| crystal | symmetry | method | result |
|---|---|---|---|
| ZnU2O6 | P321, no. 150 | r2SCAN | density ρ 8.77 g/cm³; formation energy ΔE_cp relative to the most competing phases 10 meV atom⁻¹; atomization energy per atom 6.37 eV per atom |
| Ca24PdSn3O32 | Amm2, no. 38 | r²SCANh | volume per atom 14 Å3/atom |
| CaPdAu5 | I-4m2, no. 119 | r2SCAN | reflectance at a wavelength of 450 nm 55 %; reflectance at a wavelength of 550 nm 60 %; reflectance at a wavelength of 633 nm 62 %; reflectance at a wavelength of 650 nm 64 % |
| LiAc3Mn2O9 | P-3m1, no. 164 | r²SCAN+U | in-plane electron effective mass m*_ab 1.4 m_e; electron effective mass along [001] 2.0 m_e |